First-principles data

When KBa₂AlTe₄ (space group P4̄2₁c, tetragonal) (temperature: 300) is calculated with Boltzmann equation in PET-MAD, on a structure that the potential relaxed and DFT didn't, the ratio of coherences' conductivity κC to total lattice thermal conductivity at room temperature (Boltzmann equation, machine-learned force field) is 25.00 %, the four-phonon scattering rate normalized to the total rate for heat-carrying phonons at room temperature (BTE with MLP force constants) is 19.0 %, the MLIP-BTE mean free path Λ50 at 50% thermal conductivity accumulation at room temperature is 7.0 nm, the BTE-calculated a-axis lattice thermal conductivity κL at room temperature using a machine learning potential (MLP) is 0.70 W m-1 K-1, the phononic thermal conductivity κph parallel to the crystallographic b axis at room temperature from the BTE with a machine learning potential (MLP) is 0.70 W m-1 K-1 and the c-axis lattice thermal conductivity at room temperature from the Boltzmann transport equation with a machine-learned potential is 0.32 W m-1 K-1.
When PtSe (space group P4₂/mmc, tetragonal) (temperature: 300) is calculated with Boltzmann equation in PET-MAD, on a structure that the potential relaxed and DFT didn't, the ratio of coherences' conductivity κC to total lattice thermal conductivity at room temperature (Boltzmann equation, machine-learned force field) is 0.15 %, the four-phonon scattering rate normalized to the total rate for heat-carrying phonons at room temperature (BTE with MLP force constants) is 7.3 %, the MLIP-BTE mean free path Λ50 at 50% thermal conductivity accumulation at room temperature is 163.3 nm, the BTE-calculated a-axis lattice thermal conductivity κL at room temperature using a machine learning potential (MLP) is 41.60 W m-1 K-1, the phononic thermal conductivity κph parallel to the crystallographic b axis at room temperature from the BTE with a machine learning potential (MLP) is 41.60 W m-1 K-1 and the c-axis lattice thermal conductivity at room temperature from the Boltzmann transport equation with a machine-learned potential is 33.54 W m-1 K-1.
We ran Boltzmann equation in PET-MAD, on a structure that the potential relaxed and DFT didn't on Mg4Zr13O30 (space group P-1) (temperature: 300) and found that its ratio of coherences' conductivity κC to total lattice thermal conductivity at room temperature (Boltzmann equation, machine-learned force field) is 59.51 %, its four-phonon scattering rate normalized to the total rate for heat-carrying phonons at room temperature (BTE with MLP force constants) is 7.2 %, its MLIP-BTE mean free path Λ50 at 50% thermal conductivity accumulation at room temperature is 3.6 nm, its BTE-calculated a-axis lattice thermal conductivity κL at room temperature using a machine learning potential (MLP) is 1.75 W m-1 K-1, its phononic thermal conductivity κph parallel to the crystallographic b axis at room temperature from the BTE with a machine learning potential (MLP) is 1.79 W m-1 K-1 and its c-axis lattice thermal conductivity at room temperature from the Boltzmann transport equation with a machine-learned potential is 1.63 W m-1 K-1.